Computed values

- BaMn2Ge2 [I4/mmm]: r²SCAN volume of the unit cell (10 atoms) 219.4 Å³
- Al6SbAs5 [R3]: HSE volume of the unit cell (hexagonal axes, Z = 3) 858.5 Å³